Calculated properties

Calculations on La7GdO12 (lanthanum gadolinium oxide) (I2_12_12_1, No. 24) with r²SCAN yield an elastic shear modulus of 43.9 GPa, a modulus of elasticity of 118 GPa, a Poisson coefficient of 0.34, a ρ of 6.08 g/cc, a modulus of hydrostatic compression of 121 GPa and a universal anisotropy index A^U of 0.17. Experiment gives Lu2CdSe4 (Fd-3m) a density of 6.7 g/cm³ (spinel). With r²SCAN+rVV10, we obtain for Lu2CdSe4 (lutetium cadmium selenide) (Fd-3m, No. 227) an elastic shear modulus of 20.3 GPa, a modulus of elasticity of 55.1 GPa, a Poisson coefficient of 0.35, a ρ of 6.80 g/cc, a modulus of hydrostatic compression of 63.3 GPa and a universal anisotropy index A^U of 0.91. With r²SCAN, we obtain for Sc2MgZrC (P4/mmm) an elastic shear modulus of 74.9 GPa, a modulus of elasticity of 179 GPa, a Poisson coefficient of 0.20, a ρ of 3.71 g/cc, a modulus of hydrostatic compression of 98.8 GPa and a universal anisotropy index A^U of 0.03. With r²SCAN, we obtain for HfIrSn intermetallic (F-43m, No. 216) an elastic shear modulus of 50 GPa and a modulus of elasticity of 137 GPa.